compound; case; theory; M_tot (q = +2) [μB]; M_tot (q = +1) [μB]; M_tot (q = 0) [μB]; M_tot (q = -2) [μB]
ferroelectric orthorhombic hafnium oxide; nitrogen-yttrium pair (N_O–Y_Hf); HSE; 0; 1; 0; 0